F11 I2 Sb2 [#5] by r2SCAN+rVV10 -> cell volume V 514.8 Å³, number of atoms in the cell 30